Simulation summary

According to r2SCAN, B1 H1 Sc1 (R$\bar{3}$m) has a unit-cell volume (hexagonal axes, 18 atoms) of 169.6 Å³.